First-principles data

With r²SCAN, we obtain for Nb4Ni14TlSb2 (No. 139) a conventional cell volume of 607.7 Å³, a number of formula units Z of 2 and a volume per atom of 14.47 Å³.
Calculations on SrAg2AlGe (Imm2) with r²SCAN yield a conventional cell volume of 217.2 Å³ and a number of formula units Z of 2.
Calculations on AlB2-type niobium diboride (No. 191) with WC yield a conventional cell volume (3 atoms) of 27.32 Å³ and a volume per atom of 9.106 Å³.
Calculations on Al5B2P2Sb5 (No. 160) with r²SCAN yield a conventional cell volume (hexagonal axes) of 1002 Å³ and a number of formula units Z of 3.
With vdW-DF-cx, we obtain for Ti2TaAl5 (No. 47) a conventional cell volume of 127.0 Å³ and a number of formula units Z of 1.
With rev-vdW-DF2, we obtain for orpiment (arsenic(III) sulfide) a conventional cell volume (Z = 4) of 453.4 Å³ and a volume per atom of 22.67 Å³.
Calculations on Ca4Ni4Pb (C2/m) with GGA-PBEsol yield a conventional cell volume (Z = 2) of 377.7 Å³.
Calculations on Ti3Pd2PtGe2Si (No. 38) with PET-OMat-S (machine-learned potential) yield a conventional cell volume of 279.6 Å³ and a number of formula units Z of 2.